DFT results

DFT-HSE06 run on triclinic Sr₂Co(SeO₃)₃ (P-1) finished: calculated minimum direct energy gap = 4.63 eV
DFT-HSE06 run on trigonal EuMg₅As₄ (P-3m1) finished: calculated electronic band gap = 1.1 eV
SG4 run on tetragonal BaRhIrAl₂ (I-4m2) finished: frequency of the lowest Γ-point optical mode (negative values denote imaginary frequencies) = 99.11 1/cm
DFT-r2SCAN run on monoclinic Rh₃PtGa₂ (P2/m) finished: calculated electronic band gap = 0.0 eV
r²SCAN+rVV10 run on cubic platinum(100)/cubic LaPt₂(111), fit 4 finished: work per unit area to separate the interface into two free surfaces = 4.41 J/m^2, minimum atom–atom distance between film and substrate = 2.67 Å, contact potential = 2.38 eV
DFT-r2SCAN run on orthorhombic VPd₂Au (Pmmm) finished: modulus of the V atomic spin moment with SO coupling = 1.85 μ_B
DFT-r2SCAN run on rhombohedral BaPdCuAl (R3m) finished: principal EFG component Vzz at the Al site = 3.90 ×10²¹ V/m², Al quadrupolar asymmetry parameter ηQ = 0.00, Al quadrupolar coupling magnitude = 13.8 MHz, highest Al NQR frequency = 4.15 MHz
DFT-r2SCAN run on tetragonal Ba₃Ti₂O₇ (I4/mmm) finished: E_above_hull = 7 meV atom⁻¹, cohesion energy = 6.28 eV atom⁻¹, density = 6.01 g cm⁻³
DFT-HSE06 run on orthorhombic Ga₂Mo₃O₁₂ (gallium(III) molybdate) (Pbcn) finished: calculated electronic band gap = 5.3 eV
DFT-HSE06 run on monoclinic YVOSe₂ (C2/m) finished: calculated electronic band gap = 0.5 eV
DFT-r2SCAN run on CaAg6Al6 (C2/m), neutral Al vacancy (site 2 of 2), 26-atom cell finished: average outward movement of the atoms coordinating the defect site = -0.058 Å, largest displacement magnitude among host-lattice atoms = 0.136 Å
r²SCAN+rVV10 run on tetragonal Y₁₀C₃Bi₄ (I4/mmm) finished: interband contribution to ε2 at 0.5 eV = 51, interband contribution to ε2 at 0.75 eV = 23, interband contribution to ε2 at 1 eV = 21, interband contribution to ε2 at 1.25 eV = 19, interband contribution to ε2 at 1.5 eV = 12, interband contribution to ε2 at 2 eV = 6.3
r²SCAN with HSE06 band edges run on monoclinic SrSiN₂ (P2₁/c), substitutional Li on the Sr site (LiSr), growth conditions most conducive to defect formation (remark: further charges may be stable) finished: formation energy (EF = Eg/2) = 0.93 eV
DFT-r2SCAN run on MgPt5Ag2 (I4/mmm) finished: average QTAIM charge of Mg = 1.66 e, average QTAIM charge of Pt = -0.42 e, average QTAIM charge of Ag = 0.23 e
DFT-r2SCAN run on KGeNbO5 (C2/c) finished: distance between the nearest germanium and oxygen atoms = 1.76 Å, distance between the nearest niobium and oxygen atoms = 1.94 Å, distance between the nearest potassium and oxygen atoms = 2.54 Å
r²SCAN+rVV10 with HSE06 band edges run on tetragonal BaAu₂O₄(112) covered by monoclinic zirconium triselenide (001) finished: valence band offset (ZrSe₃ relative to BaAu₂O₄) = 0.371 eV, conduction band offset (ZrSe₃ relative to BaAu₂O₄) = -1.69 eV
r²SCAN+rVV10 run on amorphous Al-doped HfO₂ (20 cation % Al) (remark: a learned potential made the glass; this method failed its lab check; its conductivities tend to be low) finished: kAF (T = 600 K) = 1.02 W m-1 K-1
DFT-PBEsol run on trigonal ordered Hg₀.₂₅Zn₀.₇₅Se(11-20) surface (P3m1), t_film = 6.1 Å finished: surface formation energy = 0.3 J/m^2
DFT-r2SCAN run on Pd2Ag13 (P-1) finished: average QTAIM charge of Pd = -0.22 e, average QTAIM charge of Ag = 0.03 e
DFT-HSE06 run on tetragonal Ti₂MoGe₂ (P4/mbm) finished: atomic volume = 15 A^3/atom
r²SCAN+U run on orthorhombic ZnMn₂F₆ (Pnnm) finished: bulk modulus B = 57 GPa
r²SCAN+U run on hexagonal LuFeO₃ (P6₃cm) finished: bulk modulus B = 179 GPa
DFT-r2SCAN run on tetragonal ZrFe₄P₂ (P4₂/mnm) finished: √⟨u²⟩ per Cartesian component for Zr at 298 K = 0.079 Å, √⟨u²⟩ per Cartesian component for Fe at 298 K = 0.085 Å, √⟨u²⟩ per Cartesian component for P at 298 K = 0.086 Å
DFT-HSE06 run on orthorhombic Sr₂MgSb₂ (Cmc2₁) finished: calculated electronic band gap = 1.4 eV
r²SCAN+rVV10 and r²SCAN run on defect chalcopyrite cadmium indium selenide finished: maximum TSM electromechanical coupling k² = 2.8 %, largest effective transverse piezoelectric coefficient of a clamped film = 0.27 C/m2, largest energy harvesting figure of merit e31,f²/ε = 0.79 GPa
r²SCAN+rVV10 shifted to the HSE06 gap run on monoclinic RbBSe₃ (P2₁/c) finished: n (E ∥ a, λ = 589 nm) = 2.16, refractive index along the b axis at 589 nm = 2.26, RI (λ = 589 nm, ⊥ ab plane) = 2.67
r²SCAN+rVV10 run on rhombohedral Cs₃Tm₃PaS₈ (R-3m) finished: distance between the nearest thulium and sulfur atoms = 2.71 Å, distance between the nearest protactinium and sulfur atoms = 2.74 Å, distance between the nearest cesium and sulfur atoms = 3.48 Å
DFT-PBEsol run on orthorhombic Ru₃Pt₅ (Cmmm) finished: calculated electronic band gap = 0.0 eV
r²SCAN+rVV10 run on amorphous Hf-Y-Al-La-O (cation ratio Hf:Y:Al:La = 48:20:17:15) (remark: a learned potential made the glass) finished: isochoric specific heat capacity from harmonic phonons at 500 K = 0.391 J g⁻¹ K⁻¹, isochoric specific heat capacity from harmonic phonons at 600 K = 0.403 J g⁻¹ K⁻¹
DFT-r2SCAN run on monoclinic WRuB (C2/m) finished: principal EFG component Vzz at the B site = 0.38 ×10²¹ V/m², B quadrupolar asymmetry parameter ηQ = 0.68, B quadrupolar coupling magnitude = 0.373 MHz, highest B NQR frequency = 0.200 MHz
r²SCAN+rVV10 with HSE06 band edges run on orthorhombic NbI₄ (niobium(IV) iodide) (Cmc2₁), I monovacancy (VI), on the 8b lattice site at 0.24, 0.24, 0.84 finished: ZPL energy for hole capture by the 0 charge state = 0.64 eV, reorganization energy for hole capture by the q = 0 defect = 0.10 eV, free-to-bound emission peak (radiative hole capture, initial q = 0) = 0.54 eV, free-to-bound emission linewidth at 300 K (hole capture in charge state 0) = 0.17 eV
r²SCAN shifted to the HSE06 gap run on cubic ZnV₄S₈ (F-43m) finished: static refractive index n(0) = 3.35, clamped-ion dielectric permittivity ε(∞) = 11.2, refractive index at 589 nm = 4.19, photon energy at which the direct absorption coefficient reaches 1 μm⁻¹ = 1.57 eV, calculated offset of the absorption onset above the band gap = 0.13 eV, photon energy at which the direct absorption coefficient reaches 10 μm⁻¹ = 1.61 eV